DFT results

YbPdTl (space group No. 157), zinc replacing thallium (ZnTl), substitution level 1/9; PET-OMat-S (machine-learned potential); ΔE_sub -0.34 eV
Mo4Tc6O27 (space group No. 164); r2SCAN+U; magnetic moment 0.07 μB/atom